DFT results

r²SCAN run on Cu2Ni5Cr [I4/mmm, No. 139] finished: net spin moment = 0.54 μB/atom
PBEsol run on TaCr2MnO8 [Cmmm, No. 65] (remark: not the ground state) finished: average DOS within approximately ±0.4 eV of the Fermi level = 0.395 states/eV per atom, electron spin polarization in an energy window around EF = 52.07 %, polycrystalline shear modulus in the Voigt-Reuss-Hill approximation = 103.6 GPa, Young's modulus (Voigt–Reuss–Hill average) = 270.3 GPa, largest local spin magnetic moment μ_spin = 2.659 μ_B, Poisson's ratio (Voigt–Reuss–Hill average) = 0.304